At the r2SCAN+D3(BJ) level, C2H6Zn (space group P2_1/c) (P = 0.5 GPa) shows a maximum distance from Zn to its first-shell neighbors of 1.930 Å and a volume change of -4.794 %.